| formula | space group | method | remark | result |
|---|---|---|---|---|
| AlSbO3 | Pm-3m | MACE-MPA-0 (machine-learned potential) | - | unit cell volume (5 atoms) 54.62 Å³ |
| B2 AuZn | - | rev-vdW-DF2 | - | unit cell volume 31.67 Å³; number of formula units Z 1 |
| SrAuSeF | #129 | r2SCAN | - | unit-cell volume 159.7 Å³; number of formula units Z 2 |
| Rb2LiUS4 | #10 | r²SCAN+rVV10 | - | volume of the conventional unit cell (Z = 1) 207.2 Å³ |
| MoVC2 | #164 | r²SCAN+D3(BJ)-ATM | - | cell volume V 39.36 Å³; number of formula units Z 1; volume per atom 9.840 Å³ |
| barite-type BaMnO4 | - | r2SCAN | - | unit cell volume (24 atoms) 361.4 Å³ |
| MgZrCu4 | #216 | PBEsol | - | cell volume V 339.3 Å³; number of atoms in the cell 24 |
| Ga5AlP6 | #146 | PBE | - | conventional cell volume (hexagonal axes, Z = 3) 751.4 Å³; volume per atom 20.87 Å³ |
| TlYbBr3 | #221 | HSE06 | doubtful: two programs disagree under PBEsol | unit cell volume (5 atoms) 178.2 Å³; volume per atom 35.65 Å³ |
| rutile WO2 | #136 | PBE | - | conventional cell volume 67.92 Å³; number of formula units Z 2; volume per atom 11.32 Å³ |
| Pb2SnSe3 | Immm | PBE | - | unit cell volume 350.1 Å³; number of atoms in the cell 12 |
| Ta2NbN3 | #155 | rev-vdW-DF2 | - | volume of the conventional unit cell (hexagonal axes) 196.0 Å³; number of formula units Z 3 |
| RhCo2Pt3 | P4/mmm | MACE-MPA-0 (machine-learned potential) | - | unit cell volume (Z = 1) 84.30 Å³ |
| Nb2Mo2O11 | #166 | HSE06+D3 | - | cell volume V (hexagonal axes, Z = 3) 697.0 Å³ |
| hcp In | P63/mmc | r2SCAN | - | cell volume 52.87 Å³; number of atoms in the cell 2; volume per atom 26.43 Å³ |
| Sr2FeH6 | Fm-3m | r2SCAN | - | unit cell volume 405.7 Å³; number of atoms in the cell 36 |
| LaAgAl2Si | I4mm | r2SCAN | - | volume of the unit cell (Z = 2) 201.7 Å³ |
| Cd3Zn5S4Se4 | #156 | MACE-MPA-0 (machine-learned potential) | - | unit cell volume 386.5 Å³; number of formula units Z 1; volume per atom 24.15 Å³ |
| RuVO4 | #65 | PBE | - | unit-cell volume 122.6 Å³; number of atoms in the cell 12 |
| NaHgBr3 | #221 | PET-MAD-S 1.6 (machine-learned potential) | - | volume of the conventional unit cell (Z = 1) 168.0 Å³; volume per atom 33.59 Å³ |
| CoRu7 | #225 | r2SCAN | - | unit cell volume 421.4 Å³; number of formula units Z 4; volume per atom 13.17 Å³ |
| CsSnIBr2 | #123 | PBE | - | unit-cell volume 220.1 Å³; number of atoms in the cell 5 |
| orthorhombic AgInSe2 | - | r²SCAN+rVV10 | - | cell volume V (Z = 4) 442.1 Å³ |
| RuPb2H6 | #225 | r2SCAN | - | unit cell volume (Z = 4) 422.6 Å³; volume per atom 11.74 Å³ |
| Ca2ThTe3S | #38 | r²SCAN+D3(BJ)-ATM | - | volume of the conventional unit cell (14 atoms) 478.0 Å³ |
| AlHfTaO6 | #102 | HSE06 | - | volume of the unit cell 198.2 Å³; number of atoms in the cell 18 |
| Sn5C3Si2 | #44 | r2SCAN | - | unit-cell volume (20 atoms) 411.1 Å³; volume per atom 20.56 Å³ |
| Pd3Cu3B | #227 | r2SCAN | - | conventional cell volume 1381 Å³; number of atoms in the cell 112; volume per atom 12.33 Å³ |
| NbSb3O8 | #2 | PBEsol | - | unit cell volume 160.8 Å³; number of atoms in the cell 12 |
| CdZn3S2Se2 | #38 | LDA | - | cell volume V 339.3 Å³; number of atoms in the cell 16 |
| Co3Al2Ge2 | #166 | r2SCAN | - | unit cell volume (hexagonal axes) 263.8 Å³; number of atoms in the cell 21 |
| TiTaC | #156 | PET-OMat-S (machine-learned potential) | - | volume of the conventional unit cell 40.65 Å³; number of formula units Z 1 |